NiPdF5 (No. 2) / r2SCAN+U / dNN(Ni–F) 1.94 Å / dNN(Pd–F) 1.94 Å
CaPd4In6 (I-42m) / r2SCAN / Ca 3d contribution to N(EF) in states per eV per Ca atom 0.42 / Pd 4d contribution to N(EF) in states per eV per Pd atom 0.19 / In 5s contribution to N(EF) in states per eV per In atom 0.070 / In 5p contribution to N(EF) in states per eV per In atom 0.62
PuP2O6F2 (No. 12) / r2SCAN+rVV10 / exfoliation energy 16.3 meV/Å² / energy per atom required to isolate a layer from the bulk 42 meV/atom / ionization potential of the 2D sheet 7.45 eV
AgRuO3 (Pmmm) / HSE06 / magnitude of the largest Ru magnetic moment within atomic spheres 1.35 μB / magnitude of the largest O magnetic moment within atomic spheres 0.18 μB / magnitude of the largest Ag magnetic moment within atomic spheres 0.18 μB